DFT results

At the r²SCAN level, In4Au6Pd3Cu3 (Fmmm) shows a unit cell volume (64 atoms) of 1069 Å³.
At the DFT-LDA level, Nb2CSn MAX phase (P63/mmc) shows a unit cell volume (8 atoms) of 122.3 Å³ and a volume per atom of 15.29 Å³.
At the MACE-MPA-0 (machine-learned potential) level, AlNbZrC (P-3m1) shows a unit cell volume of 127.4 Å³ and a number of formula units Z of 2.
According to PET-MAD-S 1.6 (machine-learned potential), TiWCGe (R3m) has a unit cell volume (hexagonal axes) of 160.3 Å³ and a number of atoms in the cell of 12.
At the DFT-LDA level, CuMgPI (Pmm2) shows a unit cell volume of 99.22 Å³ and a number of formula units Z of 1.
At the PET-OMat-S (machine-learned potential) level, TbOF (Cmme) shows a unit cell volume of 144.9 Å³ and a number of formula units Z of 4.
At the r²SCAN level, Rh5V3 (Amm2) shows a unit cell volume (16 atoms) of 216.0 Å³.
According to GGA-PBEsol, AgSb (P21/m) has a unit cell volume (Z = 2) of 87.34 Å³.
According to r²SCAN, Ga3As2Sb (P3m1) has a unit cell volume (Z = 1) of 148.6 Å³.
At the r²SCAN+rVV10 level, Na4RhH5 (I4/m) shows a unit cell volume of 239.4 Å³, a number of formula units Z of 2 and a volume per atom of 11.97 Å³.
According to r²SCAN+rVV10, NbAg2RbBr8 (P-1) has a unit cell volume (12 atoms) of 378.5 Å³.
According to GFN1-xTB (tight binding), GeSi5 (Imm2) has a unit cell volume (Z = 2) of 268.5 Å³ and a volume per atom of 22.37 Å³.
According to r²SCAN+rVV10, GaYTe2 (R-3m) has a unit cell volume (hexagonal axes, Z = 3) of 367.9 Å³.
According to r²SCAN+rVV10, Al2RhRu (Fm-3m) has a unit cell volume (Z = 4) of 209.5 Å³ and a volume per atom of 13.09 Å³.
According to HSE06+D3, PtHf2Se3Te3 (Cm) has a unit cell volume (18 atoms) of 478.3 Å³.
At the r²SCAN+rVV10 level, Pb2Te5 (P1) shows a unit cell volume (Z = 1) of 242.8 Å³ and a volume per atom of 34.69 Å³.